First-principles data

At the DFT (PBEsol) level, monoclinic Pd$_{11}$Mn$_{3}$ (C2/m) shows a volume of the conventional unit cell of 404.0 Å³, a number of formula units Z of 2 and a volume per atom of 14.43 Å³.

According to DFT-LDA, orthorhombic Pb$_{3}$Si$_{5}$ (C222) has a volume of the conventional unit cell (16 atoms) of 329.5 Å³.

According to r2SCAN meta-GGA, orthorhombic CuAg (Cmmm) has a volume of the conventional unit cell of 231.0 Å³ and a number of formula units Z of 8.

According to r2SCAN+D3(BJ)-ATM, rhombohedral Sn$_{5}$C$_{4}$O (R$\bar{3}$m) has a volume of the conventional unit cell (hexagonal axes) of 414.9 Å³ and a number of atoms in the cell of 30.

At the r2SCAN meta-GGA level, tetragonal GaCuMn$_{2}$ (P4/mmm) (remark: doubtful) shows a volume of the conventional unit cell of 55.85 Å³ and a number of atoms in the cell of 4.

At the PET-OMat-S (machine-learned potential) level, RuCoSi4 (R-3m) shows a volume of the conventional unit cell (hexagonal axes) of 252.8 Å³ and a number of atoms in the cell of 18.

At the HSEsol level, orthorhombic InLiS$_{2}$ shows a volume of the conventional unit cell of 356.2 Å³ and a number of atoms in the cell of 16.

According to r2SCAN meta-GGA, monoclinic InPt$_{6}$Ba$_{2}$Si (C2/m) has a volume of the conventional unit cell of 450.6 Å³ and a number of atoms in the cell of 20.

According to DFT (PBE), rock-salt SrSe (Fm-3m) has a volume of the conventional unit cell of 249.4 Å³ and a number of atoms in the cell of 8.

At the DFT (PBEsol) level, monoclinic Al$_{2}$Ga$_{4}$N$_{4}$SbP (Cm) shows a volume of the conventional unit cell of 347.5 Å³ and a number of formula units Z of 2.

At the r2SCAN meta-GGA level, Cs5AuAsP (R3m) shows a volume of the conventional unit cell (hexagonal axes, 24 atoms) of 944.0 Å³ and a volume per atom of 39.33 Å³.

At the r2SCAN meta-GGA level, hexagonal GaV$_{4}$MgC$_{2}$ (P$\bar{6}$m2) shows a volume of the conventional unit cell of 99.84 Å³ and a number of formula units Z of 1.

According to r2SCAN+D3(BJ)+SOC, Cs2ThCl4IBr (Cm) has a volume of the conventional unit cell (Z = 2) of 664.1 Å³.

According to HSE06 hybrid DFT, monoclinic Cd$_{3}$MgSSe$_{3}$ (Cm) has a volume of the conventional unit cell of 438.6 Å³, a number of formula units Z of 2 and a volume per atom of 27.41 Å³.

According to r2SCAN+rVV10, hexagonal MoAs (P$\bar{6}$m2) has a volume of the conventional unit cell (Z = 1) of 32.02 Å³.

According to r2SCAN meta-GGA, cubic VNa$_{3}$O$_{4}$ (P$\bar{4}$3n) has a volume of the conventional unit cell (Z = 2) of 220.5 Å³.

According to r2SCAN meta-GGA, tetragonal Zn$_{3}$TiHf$_{2}$ (P4/mmm) has a volume of the conventional unit cell (6 atoms) of 101.0 Å³.

According to r2SCAN meta-GGA, tetragonal ReSiP (I4mm) has a volume of the conventional unit cell (Z = 2) of 79.56 Å³.

According to PBE+U, monoclinic VCo$_{3}$PO$_{8}$ (C2/m) has a volume of the conventional unit cell (Z = 4) of 565.8 Å³.

According to DFT (PBEsol), orthorhombic Zr$_{3}$C (Immm) has a volume of the conventional unit cell (Z = 2) of 149.1 Å³.

According to r2SCAN+U, NaTlPu2Cl8 (P2/m) has a volume of the conventional unit cell (12 atoms) of 382.7 Å³.

According to DFT (PBEsol), TlI (Fm-3m) has a volume of the conventional unit cell (Z = 4) of 324.3 Å³.

According to r2SCAN meta-GGA, rhombohedral ordered Sn$_{0.75}$Si$_{0.25}$O$_{2}$ (R$\bar{3}$) has a volume of the conventional unit cell (hexagonal axes, 36 atoms) of 362.5 Å³ and a volume per atom of 10.07 Å³.

According to MACE-MPA-0 (machine-learned potential), cubic Mn$_{3}$Ge (Pm$\bar{3}$n) has a volume of the conventional unit cell of 97.75 Å³, a number of atoms in the cell of 8 and a volume per atom of 12.22 Å³.

At the r2SCAN meta-GGA level, tetragonal AuLi$_{5}$O$_{4}$ (I$\bar{4}$) shows a volume of the conventional unit cell (20 atoms) of 192.8 Å³ and a volume per atom of 9.640 Å³.

According to SevenNet-l3i5 (machine-learned potential), trigonal Co$_{2}$FeSi$_{6}$ (P$\bar{3}$m1) has a volume of the conventional unit cell (9 atoms) of 116.1 Å³.

According to r2SCAN meta-GGA, hexagonal AuSrSb (P6$_{3}$/mmc) has a volume of the conventional unit cell (6 atoms) of 169.7 Å³.

At the r2SCAN+rVV10 level, hexagonal Sb$_{3}$OSe$_{3}$ (P6$_{3}$/m) shows a volume of the conventional unit cell of 365.5 Å³ and a number of atoms in the cell of 14.

According to HSE06 hybrid DFT, Hg3ZnSe4 (I-42m) has a volume of the conventional unit cell of 442.9 Å³, a number of formula units Z of 2 and a volume per atom of 27.68 Å³.

According to MACE-MPA-0 (machine-learned potential), cubic AlAgPdHf (F$\bar{4}$3m) has a volume of the conventional unit cell of 276.0 Å³, a number of formula units Z of 4 and a volume per atom of 17.25 Å³.

At the r2SCAN+rVV10 level, monoclinic Cu$_{2}$RhBa$_{8}$ (C2/m) shows a volume of the conventional unit cell of 1060 Å³ and a number of atoms in the cell of 22.

According to r2SCAN+rVV10, triclinic ordered Ge$_{2}$ZnO$_{2}$Br$_{1.5}$Cl$_{0.5}$ (P1) has a volume of the conventional unit cell of 257.8 Å³ and a number of atoms in the cell of 14.